Computed values

Crystal	Space group	Case	Theory	Volume [Å³/atom]
AuIn2SbSn2	#13	(2,2) superlattice	r²SCAN	27.7
CHg2	#225	-	PET-MAD-S 1.6 (machine-learned potential)	18.2
O12RbSb3Zn4	#146	-	r²SCAN	12.6
HfI6K2O18	#148	-	r²SCAN	16.0